DFT results

[the study of a defect (r²SCAN, against HSE06's band edges)] Zr3Pt3Sb4 (I-43d, #220), aluminum replacing zirconium: ΔE_f of the defect at midgap under optimal growth conditions for its formation = 2.04 eV
[the study of a defect (r²SCAN+rVV10, against HSE06's band edges, with one trapped carrier's self-interaction removed)] CdBe4Te5 (I-4m2, #119), copper replacing cadmium: ΔE_f of the defect at midgap under optimal growth conditions for its formation = -0.60 eV, E_form (lowest-energy defect site, midgap E_F, growth conditions favouring the defect) = -0.60 eV
[the study of a defect (r²SCAN, against HSE06's band edges, with one trapped carrier's self-interaction removed)] Sn7GeO16 (Immm), Al on Ge's site: ΔE_f of the defect at midgap under optimal growth conditions for its formation = 1.23 eV
[the study of a defect (r²SCAN+rVV10, against HSE06's band edges)] Ge4TeSe3 (Pmn21), Ge on Te's site: ΔE_f of the defect at midgap under optimal growth conditions for its formation = 0.80 eV, E_form (lowest-energy defect site, midgap E_F, growth conditions favouring the defect) = 0.80 eV
[the study of a defect (r²SCAN, against HSE06's band edges)] Y3BiS6 (P2_1/m, #11), fluorine replacing sulfur: ΔE_f of the defect at midgap under optimal growth conditions for its formation = 0.13 eV
[the study of a defect (r²SCAN, against HSE06's band edges)] CuHg2BSe4 (I-4), interstitial S: ΔE_f of the defect at midgap under optimal growth conditions for its formation = 1.79 eV, ΔE_f of the interstitial (E_F at mid-gap, μ of the pure element) = 1.20 eV
[the study of a defect (r²SCAN, against HSE06's band edges)] Ge5As4 (C2/m), In on Ge's site: ΔE_f of the defect at midgap under optimal growth conditions for its formation = 0.86 eV
[the study of a defect (r²SCAN+rVV10, against HSE06's band edges)] TiS3 (P2_1/m, #11), nitrogen at an interstitial site: ΔE_f of the defect at midgap under optimal growth conditions for its formation = 3.36 eV, ΔE_f of the interstitial (E_F at mid-gap, μ of the pure element) = 2.33 eV